{"compound": "Sc₂AsTe", "space_group": "R3̄m, #166", "method": "r²SCAN", "(1/ρ)(dρ/dT) at room temperature [% per K]": 0.37, "volume resistivity at 77 K [uOhm cm]": 3.2, "8 nm wire resistivity at room temperature along the best of three axes [uOhm cm]": 37, "electronic mean free path λ at room temperature weighted by contribution to the current [nm]": 7.7, "Drude scattering time τ at room temperature [fs]": 14, "electron thermal conductivity ke at room temperature (WF law) [W/m-K]": 30}